Calculated properties

crystal & space group & method & result \\
\hline
CoNi & C2/m & DFT (r2SCAN) & n(Co 3d) per atom summed over filled states 7.7; EF-referenced center of mass of the occupied Co 3d partial DOS -3.04 eV; n(Ni 3d) per atom summed over filled states 8.8; EF-referenced center of mass of the occupied Ni 3d partial DOS -2.44 eV \\
IrV₅Te₁₂ & Cm & r²SCAN+rVV10 & n(Ir 5d) per atom summed over filled states 8.1; EF-referenced center of mass of the occupied Ir 5d partial DOS -3.08 eV; n(V 3d) per atom summed over filled states 3.9; EF-referenced center of mass of the occupied V 3d partial DOS -1.73 eV; n(Te 5s) per atom summed over filled states 1.9; EF-referenced center of mass of the occupied Te 5s partial DOS -11.23 eV \\
Ba₃Y₂O₅Cl₂ & I4/mmm & DFT (r2SCAN) & n(Ba 5p) per atom summed over filled states 5.9; centre of gravity of the occupied Ba 5p states with respect to the top of the valence band -11.21 eV; n(Y 4d) per atom summed over filled states 1.4; centre of gravity of the occupied Y 4d states with respect to the top of the valence band -1.81 eV; n(O 2p) per atom summed over filled states 5.1; centre of gravity of the occupied O 2p states with respect to the top of the valence band -1.15 eV \\
LaMnO₃ & P6₃/mmc & r²SCAN+U & n(O 2p) per atom summed over filled states 4.9; EF-referenced center of mass of the occupied O 2p partial DOS -2.76 eV \\
Sr₆Bi₂ON & Fm-3m & r²SCAN+rVV10 & n(Bi 6s) per atom summed over filled states 1.8; EF-referenced center of mass of the occupied Bi 6s partial DOS -11.68 eV; n(Bi 6p) per atom summed over filled states 4.8; EF-referenced center of mass of the occupied Bi 6p partial DOS -3.22 eV; n(O 2p) per atom summed over filled states 5.4; EF-referenced center of mass of the occupied O 2p partial DOS -5.15 eV \\
Ba₂MnPd₃As₄ & P-4m2 & DFT (r2SCAN) & n(As 4s) per atom summed over filled states 1.7; EF-referenced center of mass of the occupied As 4s partial DOS -10.96 eV; n(As 4p) per atom summed over filled states 4.0; EF-referenced center of mass of the occupied As 4p partial DOS -3.12 eV \\
Sr₃In₈Ga₃ & Immm & DFT (r2SCAN) & n(In 5s) per atom summed over filled states 1.2; EF-referenced center of mass of the occupied In 5s partial DOS -5.57 eV; n(In 5p) per atom summed over filled states 2.2; EF-referenced center of mass of the occupied In 5p partial DOS -2.90 eV; n(Ga 4s) per atom summed over filled states 1.4; EF-referenced center of mass of the occupied Ga 4s partial DOS -5.39 eV \\
La₃Cu₂Ag & P4/mmm & DFT (r2SCAN) & n(Ag 4d) per atom summed over filled states 9.7; EF-referenced center of mass of the occupied Ag 4d partial DOS -5.10 eV \\